[r²SCAN+rVV10] hexagonal In2Yb in P63/mmc, #194: net moment = 0.00 μB/formula unit